Computed values

## amorphous Zn60In40 oxide
r²SCAN+rVV10 results
remark: a learned potential made the glass
constant-volume specific heat (harmonic approximation, 100 K): 0.201 kJ/(kg K)
constant-volume specific heat (harmonic approximation, 150 K): 0.285 kJ/(kg K)
constant-volume specific heat (harmonic approximation, 200 K): 0.348 kJ/(kg K)
constant-volume specific heat (harmonic approximation, 250 K): 0.392 kJ/(kg K)
constant-volume specific heat (harmonic approximation, 300 K): 0.424 kJ/(kg K)
constant-volume specific heat (harmonic approximation, 400 K): 0.462 kJ/(kg K)

## Ti0.69Nb0.19Bi0.12O2.03 glass
r²SCAN+rVV10 results
remark: a learned potential made the glass
constant-volume specific heat (harmonic approximation, 500 K): 0.620 kJ/(kg K)
constant-volume specific heat (harmonic approximation, 600 K): 0.642 kJ/(kg K)

## aluminum hafnium oxynitride glass (Hf/(Al+Hf) = 0.3, N/(N+O) = 0.32)
r²SCAN+rVV10 results
remark: a learned potential made the glass
constant-volume specific heat (harmonic approximation, 100 K): 0.143 kJ/(kg K)
constant-volume specific heat (harmonic approximation, 150 K): 0.234 kJ/(kg K)
constant-volume specific heat (harmonic approximation, 200 K): 0.315 kJ/(kg K)
constant-volume specific heat (harmonic approximation, 250 K): 0.381 kJ/(kg K)
constant-volume specific heat (harmonic approximation, 300 K): 0.432 kJ/(kg K)
constant-volume specific heat (harmonic approximation, 400 K): 0.502 kJ/(kg K)

## Fe-Co-P glass (20 at.% Co and 20 at.% P, balance Fe)
DFT-r2SCAN results
remark: a learned potential made the glass; some cells are partly ordered
constant-volume specific heat (harmonic approximation, 500 K): 0.467 kJ/(kg K)
constant-volume specific heat (harmonic approximation, 600 K): 0.472 kJ/(kg K)

## Si0.85Y0.15O1.93 glass
r²SCAN+rVV10 results
remark: a learned potential made the glass
constant-volume specific heat (harmonic approximation, 100 K): 0.245 kJ/(kg K)
constant-volume specific heat (harmonic approximation, 150 K): 0.380 kJ/(kg K)
constant-volume specific heat (harmonic approximation, 200 K): 0.492 kJ/(kg K)
constant-volume specific heat (harmonic approximation, 250 K): 0.585 kJ/(kg K)
constant-volume specific heat (harmonic approximation, 300 K): 0.662 kJ/(kg K)
constant-volume specific heat (harmonic approximation, 400 K): 0.778 kJ/(kg K)

## Fe0.61Si0.15B0.24 glass
DFT-r2SCAN results
remark: a learned potential made the glass
constant-volume specific heat (harmonic approximation, 500 K): 0.566 kJ/(kg K)
constant-volume specific heat (harmonic approximation, 600 K): 0.579 kJ/(kg K)

## amorphous Al57Hf43 oxynitride with 50% N
r²SCAN+rVV10 results
remark: a learned potential made the glass
constant-volume specific heat (harmonic approximation, 100 K): 0.130 kJ/(kg K)
constant-volume specific heat (harmonic approximation, 150 K): 0.205 kJ/(kg K)
constant-volume specific heat (harmonic approximation, 200 K): 0.269 kJ/(kg K)
constant-volume specific heat (harmonic approximation, 250 K): 0.322 kJ/(kg K)
constant-volume specific heat (harmonic approximation, 300 K): 0.362 kJ/(kg K)
constant-volume specific heat (harmonic approximation, 400 K): 0.417 kJ/(kg K)

## Ge0.18Sb0.24S0.58 glass
r²SCAN+rVV10 results
remark: a learned potential made the glass
constant-volume specific heat (harmonic approximation, 500 K): 0.396 kJ/(kg K)
constant-volume specific heat (harmonic approximation, 600 K): 0.400 kJ/(kg K)

## Ge0.23Sb0.11Se0.42S0.24 glass
r²SCAN+rVV10 results
remark: a learned potential made the glass
constant-volume specific heat (harmonic approximation, 100 K): 0.222 kJ/(kg K)
constant-volume specific heat (harmonic approximation, 150 K): 0.272 kJ/(kg K)
constant-volume specific heat (harmonic approximation, 200 K): 0.300 kJ/(kg K)
constant-volume specific heat (harmonic approximation, 250 K): 0.316 kJ/(kg K)
constant-volume specific heat (harmonic approximation, 300 K): 0.326 kJ/(kg K)
constant-volume specific heat (harmonic approximation, 400 K): 0.336 kJ/(kg K)

## amorphous Ti91Ta9 oxide
r²SCAN+rVV10 results
remark: a learned potential made the glass
constant-volume specific heat (harmonic approximation, 500 K): 0.719 kJ/(kg K)
constant-volume specific heat (harmonic approximation, 600 K): 0.747 kJ/(kg K)